Simulation summary

Compound & Space group & Method & Remark & Result \\
\hline
SNAS (NbAl$_3$Sr$_3$Si$_2$O$_{14}$) & - & r²SCAN0 & - & volume of the unit cell 289.3 Å³; number of formula units Z 1; volume per atom 12.58 Å³ \\
rhombohedral Ca$_3$TeO$_6$ & R$\bar{3}$ & PBEsol & - & volume of the unit cell (hexagonal axes) 395.4 Å³; number of atoms in the cell 30 \\
monoclinic WSi$_3$O$_8$ & C2 & PET-OMAD-S (machine-learned potential) & - & volume of the unit cell 391.4 Å³; number of atoms in the cell 24 \\
Ni4CuRhAl8 & Cmmm & PBEsol & - & volume of the unit cell 380.6 Å³; number of formula units Z 2 \\
monoclinic Ba$_2$N$_2$Cl & C2/c & r2SCAN & - & volume of the unit cell 473.1 Å³; number of formula units Z 4; volume per atom 23.66 Å³ \\
orthorhombic CuPdCa$_2$N$_2$ & Pmmm & PBEsol & doubtful: it relaxed to a cell whose proportions differ from the given one's by over 8% & volume of the unit cell 93.15 Å³; number of formula units Z 1 \\
BePtSe3 & C2/m & r²SCAN+rVV10 & - & volume of the unit cell (Z = 4) 385.4 Å³ \\
trigonal SbNi$_8$CuSn$_2$ & P3m1 & PBEsol & - & volume of the unit cell 151.5 Å³; number of formula units Z 1 \\
monoclinic VCuCsCl$_6$ & C2 & r²SCAN+U+rVV10 & - & volume of the unit cell (18 atoms) 524.2 Å³ \\
orthorhombic GaNaRb$_4$P$_2$ & Ibam & PBEsol & - & volume of the unit cell 1308 Å³; number of formula units Z 4 \\
trigonal Zn$_3$Se$_2$Te & P31m & r2SCAN & - & volume of the unit cell 295.5 Å³; number of atoms in the cell 12 \\
monoclinic Bi$_4$NO$_4$I & C2/m & SevenNet-0 (machine-learned potential) & - & volume of the unit cell 392.9 Å³; number of formula units Z 2 \\
MnGaIn & Amm2 & PBEsol & - & volume of the unit cell (12 atoms) 214.0 Å³ \\
CaAgF3 & R3c & r2SCAN & - & volume of the unit cell (hexagonal axes) 465.0 Å³; number of formula units Z 6; volume per atom 15.50 Å³ \\
orthorhombic Cu$_4$ScGd & Pmna & PBEsol & - & volume of the unit cell (24 atoms) 388.3 Å³ \\
trigonal Zn$_2$SrAs$_2$ & P$\bar{3}$m1 & WC & - & volume of the unit cell 109.4 Å³; number of formula units Z 1; volume per atom 21.88 Å³ \\